| formula | space group | system | functional | remark | coefficient of the T-linear term in the electronic heat capacity [mJ/(mol K²)] |
|---|---|---|---|---|---|
| PtPdNi2Si2 (platinum palladium nickel silicide) | P4mm | - | PBEsol+DMFT | - | 2.088 |
| Fe6In2SnPb3 | Imm2 | at 3 GPa | PBEsol+DMFT | not the ground state | 429.6 |
| CoPtNi3Al5 | P4mm | P4mm order with 18% unlike pairs | PBEsol+DMFT | - | 10.50 |
| Cr12SnSi3 | Fm-3 | - | PBEsol+DMFT | - | 23.65 |
| Ta-Pd compound Ta3Pd | Cmmm | - | PBEsol+DMFT | - | 9.160 |
| Ti2CSi | P63/mmc | +1.5% biaxial strain in the (0001) plane | PBEsol+DMFT | - | 5.324 |
| RhNi6Ag | P4/mmm | - | PBEsol+DMFT | - | 69.680 |
| TiRu2CN2 | Cm | - | PBEsol+DMFT | - | 5.982 |